Simulation summary

[DFT-r2SCAN] WYO4Br in No. 12: field gradient Vzz (Y) = 4.31 ×10²¹ V/m², field gradient's asymmetry (Y) = 0.60, field gradient Vzz (W) = 18.6 ×10²¹ V/m², field gradient's asymmetry (W) = 0.27, field gradient Vzz (Br) = 9.33 ×10²¹ V/m², field gradient's asymmetry (Br) = 0.36
[r2SCAN+rVV10] La2CoGaSb in P4/mmm: field gradient Vzz (La) = 13.8 ×10²¹ V/m², field gradient's asymmetry (La) = 0.58, quadrupole coupling size (La) = 68.5 MHz, highest NQR line (La) = 14.2 MHz, field gradient Vzz (Co) = -15.0 ×10²¹ V/m², field gradient's asymmetry (Co) = 0.00
[DFT-r2SCAN] Pd2RhSrB in No. 123: field gradient Vzz (Sr) = 2.13 ×10²¹ V/m², field gradient's asymmetry (Sr) = 0.00, quadrupole coupling size (Sr) = 15.7 MHz, highest NQR line (Sr) = 2.61 MHz, field gradient Vzz (Rh) = -0.26 ×10²¹ V/m², field gradient's asymmetry (Rh) = 0.00
[r2SCAN+U] MnKRb2O4 in No. 44: field gradient Vzz (Rb) = 7.64 ×10²¹ V/m², field gradient's asymmetry (Rb) = 0.68, quadrupole coupling size (Rb) = 24.7 MHz, highest NQR line (Rb) = 13.3 MHz, field gradient Vzz (K) = -1.82 ×10²¹ V/m², field gradient's asymmetry (K) = 0.36
[DFT-r2SCAN] NiHfBC in No. 129: field gradient Vzz (C) = -1.85 ×10²¹ V/m², field gradient's asymmetry (C) = 0.00
[DFT-r2SCAN] ScCuEuS3 in No. 63: field gradient Vzz (Eu) = 3.72 ×10²¹ V/m², field gradient's asymmetry (Eu) = 0.69, quadrupole coupling size (Eu) = 81.2 MHz, highest NQR line (Eu) = 22.6 MHz, field gradient Vzz (Cu) = 0.93 ×10²¹ V/m², field gradient's asymmetry (Cu) = 0.65
[DFT-r2SCAN] AlGa4Zn3La2 in No. 115: field gradient Vzz (La) = 5.65 ×10²¹ V/m², field gradient's asymmetry (La) = 0.16, quadrupole coupling size (La) = 28.1 MHz, highest NQR line (La) = 6.01 MHz, field gradient Vzz (Al) = -1.80 ×10²¹ V/m², field gradient's asymmetry (Al) = 0.00
[DFT-r2SCAN] AlZn2NiLa in No. 44: field gradient Vzz (La) = 8.22 ×10²¹ V/m², field gradient's asymmetry (La) = 0.13, quadrupole coupling size (La) = 40.9 MHz, highest NQR line (La) = 8.75 MHz, field gradient Vzz (Ni) = 1.86 ×10²¹ V/m², field gradient's asymmetry (Ni) = 0.13
[r2SCAN+rVV10] Ba2RhBi6 in P-3m1: field gradient Vzz (Bi) = 37.5 ×10²¹ V/m², field gradient's asymmetry (Bi) = 0.03, quadrupole coupling size (Bi) = 382 MHz, highest NQR line (Bi) = 63.7 MHz
[r2SCAN+U] CoK3F6 in No. 12: field gradient Vzz (Co) = 23.9 ×10²¹ V/m², field gradient's asymmetry (Co) = 0.12, quadrupole coupling size (Co) = 242 MHz, highest NQR line (Co) = 51.8 MHz
[DFT-r2SCAN] SnZnAsP in No. 160: field gradient Vzz (Zn) = 8.60 ×10²¹ V/m², field gradient's asymmetry (Zn) = 0.00, quadrupole coupling size (Zn) = 25.4 MHz, highest NQR line (Zn) = 7.61 MHz, field gradient Vzz (Sn) = -10.7 ×10²¹ V/m², field gradient's asymmetry (Sn) = 0.00
[DFT-r2SCAN] Cu3CoY4 in No. 25: field gradient Vzz (Co) = 3.95 ×10²¹ V/m², field gradient's asymmetry (Co) = 0.94, quadrupole coupling size (Co) = 40.1 MHz, highest NQR line (Co) = 7.77 MHz
[DFT-r2SCAN] ordered Ba0.5Ca0.5InSn in No. 164: field gradient Vzz (Sn) = 2.08 ×10²¹ V/m², field gradient's asymmetry (Sn) = 0.00
[r2SCAN+rVV10] C5H3AgBrNO3S in C2/c: field gradient Vzz (S) = -0.70 ×10²¹ V/m², field gradient's asymmetry (S) = 0.04, quadrupole coupling size (S) = 1.18 MHz, highest NQR line (S) = 0.591 MHz, field gradient Vzz (Br) = 76.3 ×10²¹ V/m², field gradient's asymmetry (Br) = 0.14
[DFT-r2SCAN] PtFe3Nb2 in No. 194: field gradient Vzz (Nb) = 3.19 ×10²¹ V/m², field gradient's asymmetry (Nb) = 0.00, quadrupole coupling size (Nb) = 24.7 MHz, highest NQR line (Nb) = 4.12 MHz, field gradient Vzz (Fe) = -3.56 ×10²¹ V/m², field gradient's asymmetry (Fe) = 0.95
[DFT-r2SCAN] GaCu5Ni6 in No. 71: field gradient Vzz (Ga) = -2.56 ×10²¹ V/m², field gradient's asymmetry (Ga) = 0.05, quadrupole coupling size (Ga) = 10.6 MHz, highest NQR line (Ga) = 5.29 MHz
[DFT-r2SCAN] Ga4IrRh3Y2 in No. 115: field gradient Vzz (Y) = -0.82 ×10²¹ V/m²
[DFT-r2SCAN] Ga2In4Ag in No. 9: field gradient Vzz (Ag) = 2.88 ×10²¹ V/m², field gradient's asymmetry (Ag) = 0.29
[DFT-r2SCAN] RuNbBaAs2 in No. 119: field gradient Vzz (As) = 9.14 ×10²¹ V/m², field gradient's asymmetry (As) = 0.32, quadrupole coupling size (As) = 68.7 MHz, highest NQR line (As) = 35.0 MHz
[DFT-r2SCAN] Ga2PtTi2 in No. 127: field gradient Vzz (Ti) = -3.08 ×10²¹ V/m², field gradient's asymmetry (Ti) = 0.13, quadrupole coupling size (Ti) = 18.4 MHz, highest NQR line (Ti) = 3.94 MHz, field gradient Vzz (Ga) = 3.08 ×10²¹ V/m², field gradient's asymmetry (Ga) = 0.37
[r2SCAN+U+rVV10] PdFe2KI8 in No. 2: field gradient Vzz (K) = -1.33 ×10²¹ V/m², field gradient's asymmetry (K) = 0.29, quadrupole coupling size (K) = 1.94 MHz, highest NQR line (K) = 0.984 MHz, field gradient Vzz (Fe) = 16.7 ×10²¹ V/m², field gradient's asymmetry (Fe) = 0.15
[DFT-r2SCAN] CuNi3Sr2Ge4 in No. 115: field gradient Vzz (Sr) = 1.67 ×10²¹ V/m², field gradient's asymmetry (Sr) = 0.34, quadrupole coupling size (Sr) = 12.3 MHz, highest NQR line (Sr) = 2.03 MHz, field gradient Vzz (Cu) = 1.72 ×10²¹ V/m², field gradient's asymmetry (Cu) = 0.00
[DFT-r2SCAN] Ru2LaAsN in No. 63: field gradient Vzz (La) = -2.12 ×10²¹ V/m², field gradient's asymmetry (La) = 0.32, quadrupole coupling size (La) = 10.5 MHz, highest NQR line (La) = 2.24 MHz, field gradient Vzz (Ru) = 3.36 ×10²¹ V/m², field gradient's asymmetry (Ru) = 0.16
[DFT-r2SCAN] CuNi4Ta in No. 216: field gradient Vzz (Ta) = 0.00 ×10²¹ V/m², field gradient Vzz (Ni) = -3.91 ×10²¹ V/m², field gradient's asymmetry (Ni) = 0.00, quadrupole coupling size (Ni) = 15.3 MHz, highest NQR line (Ni) = 7.65 MHz, field gradient Vzz (Cu) = 0.00 ×10²¹ V/m²